First-principles data

Calculations on CsAgO₂ (No. 15) with AM05 yield a unit cell volume (Z = 4) of 396.0 Å³.
Calculations on InGaAl₂P₄ (No. 115) with r²SCAN yield a unit cell volume of 173.4 Å³ and a number of atoms in the cell of 8.
Calculations on CaZn₅O₆ (No. 157) with rigid-ion Morse (force field) yield a cell volume V of 150.3 Å³ and a number of formula units Z of 1.
Calculations on Zr₈Ni (No. 139) with GGA-PBEsol yield a cell volume V of 369.8 Å³ and a number of formula units Z of 2.
With GGA-PBEsol, we obtain for Hf5NbN6 (C2/m) a unit cell volume (Z = 2) of 268.7 Å³.
With r²SCAN, we obtain for VPd (No. 129) a unit-cell volume (4 atoms) of 56.54 Å³ and a volume per atom of 14.14 Å³.
With r²SCAN, we obtain for Cr₂MnPd₉ (No. 123) a volume of the unit cell (12 atoms) of 177.4 Å³ and a volume per atom of 14.78 Å³.
Calculations on Ba₂ThN₂ (No. 164) with vdW-DF-cx yield a unit cell volume of 126.9 Å³ and a number of atoms in the cell of 5.
Calculations on HfRu₃Al₂ (No. 123) with r²SCAN yield a conventional cell volume of 87.18 Å³ and a number of formula units Z of 1.
Calculations on Y₃GaN₄ (No. 65) with GGA-PBEsol yield a unit cell volume of 213.2 Å³ and a number of formula units Z of 2.
Calculations on ordered Ge₁.₅Sn₁.₅N₄ (No. 146) with PET-OMat-S (machine-learned potential) yield a unit-cell volume (hexagonal axes) of 570.5 Å³ and a number of atoms in the cell of 42.
Calculations on TaVFe (No. 125) with MACE-MPA-0 (machine-learned potential) yield a unit-cell volume of 339.2 Å³ and a number of atoms in the cell of 24.
Calculations on Magnéli phase Ti₄O₇ with vdW-DF-cx yield a volume of the conventional unit cell (22 atoms) of 229.7 Å³ and a volume per atom of 10.44 Å³.
Calculations on K₄Li₂Pr₄Bi₅ (No. 164) with r²SCAN yield a unit cell volume (Z = 1) of 621.1 Å³.
Calculations on CsBiTeS (P21/c) with r2SCAN+rVV10 yield a unit cell volume (16 atoms) of 576.8 Å³.
With GGA-PBEsol, we obtain for TiRhCuGa (No. 216) a unit cell volume (16 atoms) of 217.7 Å³ and a volume per atom of 13.60 Å³.